Simulation summary

r2SCAN run on SnO1.875Te0.125 (P42/mnm), random alloy (remark: The cell didn't keep the structure that is given, since its atoms moved up to 2.2 Å from their sites, so its values are those of a distorted form; The semilocal gap was 1.58 eV narrower at other k-points than at the end members' valleys, so the gap is too wide by about that) finished: mean bond length dav(Sn–O) = 2.13 Å, mean bond length dav(Sn–Te) = 2.82 Å